DFT results

Ti5Si2Bi2 in No. 64
functional: r2SCAN
energy above the convex hull: 38 meV atom⁻¹
cohesive energy of the solid: 4.70 eV atom⁻¹
electronic DOS g(EF): 0.75 per eV per atom
unrenormalised electronic heat capacity coefficient: 15.93 mJ/(mol K²)
density ρ: 7.21 g/cm^3
DFT+SOC formation energy: -0.534 eV atom⁻¹

BiCdSe2Br in No. 62
functional: r2SCAN+rVV10
constant-volume heat capacity at 50 K: 64.0 J/(mol K)
constant-volume heat capacity at 100 K: 100.5 J/(mol K)
constant-volume heat capacity at 200 K: 117.5 J/(mol K)
constant-volume heat capacity at 298 K: 121.5 J/(mol K)
constant-volume heat capacity at 600 K: 124.0 J/(mol K)
constant-volume heat capacity at 1000 K: 124.5 J/(mol K)

Pb3Mg3(TeO6)(PO4)2 in No. 150
functional: r2SCAN
phonon entropy Sph(50 K): 78 J/(mol K)
phonon entropy Sph(100 K): 186 J/(mol K)
phonon entropy Sph(200 K): 370 J/(mol K)
phonon entropy Sph(298 K): 518 J/(mol K)
phonon entropy Sph(600 K): 846 J/(mol K)
phonon entropy Sph(1000 K): 1118 J/(mol K)

amorphous Zn0.58Si0.3W0.12O1.54
functional: r2SCAN+rVV10
remark: a learned potential made the glass
vibrational entropy at 300 K: 2.43 k_B per atom
vibrational zero-point energy: 77.3 meV atom⁻¹

Mg2AgAuGa in No. 11
functional: r2SCAN
energy above the convex hull: 41 meV atom⁻¹
cohesive energy of the solid: 2.82 eV atom⁻¹
electronic DOS g(EF): 0.28 per eV per atom
unrenormalised electronic heat capacity coefficient: 3.25 mJ/(mol K²)
density ρ: 7.71 g/cm^3
DFT+SOC formation energy: -0.326 eV atom⁻¹

Mg4Pd2Cu in No. 166
functional: r2SCAN
energy above the convex hull: 60 meV atom⁻¹
cohesive energy of the solid: 3.11 eV atom⁻¹
electronic DOS g(EF): 0.37 per eV per atom
unrenormalised electronic heat capacity coefficient: 6.16 mJ/(mol K²)
density ρ: 5.08 g/cm^3

HfTiZn in No. 123
functional: r2SCAN
energy above the convex hull: 18 meV atom⁻¹
cohesive energy of the solid: 4.35 eV atom⁻¹
electronic DOS g(EF): 0.83 per eV per atom
unrenormalised electronic heat capacity coefficient: 5.88 mJ/(mol K²)
density ρ: 9.06 g/cm^3
DFT+SOC formation energy: -0.176 eV atom⁻¹

Zr3Pd2Si4 in No. 12
functional: r2SCAN
energy above the convex hull: 45 meV atom⁻¹
cohesive energy of the solid: 5.75 eV atom⁻¹
electronic DOS g(EF): 0.38 per eV per atom
unrenormalised electronic heat capacity coefficient: 7.92 mJ/(mol K²)
density ρ: 6.64 g/cm^3

Y8Ge3AsTe4 in R-3m
functional: r2SCAN+rVV10
energy above the convex hull: 0.0 meV atom⁻¹
cohesive energy of the solid: 5.29 eV atom⁻¹
electronic DOS g(EF): 0.17 per eV per atom
unrenormalised electronic heat capacity coefficient: 6.2 mJ/(mol K²)
density ρ: 5.77 g/cm^3
DFT+SOC formation energy: -1.531 eV atom⁻¹

Ti5MoIr4 in No. 123
functional: r2SCAN
energy above the convex hull: 98 meV atom⁻¹
cohesive energy of the solid: 6.54 eV atom⁻¹
electronic DOS g(EF): 0.85 per eV per atom
unrenormalised electronic heat capacity coefficient: 20.0 mJ/(mol K²)
density ρ: 12.19 g/cm^3
DFT+SOC formation energy: -0.780 eV atom⁻¹

W3VS3Se5 in No. 156
functional: PBEsol+DMFT
electronic specific-heat coefficient γ: 14.05 mJ/(mol K²)

Pd6Pt2Bi in C2/m
functional: r2SCAN
energy above the convex hull: 45 meV atom⁻¹
cohesive energy of the solid: 4.35 eV atom⁻¹
electronic DOS g(EF): 0.97 per eV per atom
unrenormalised electronic heat capacity coefficient: 20.70 mJ/(mol K²)
density ρ: 14.32 g/cm^3
DFT+SOC formation energy: -0.062 eV atom⁻¹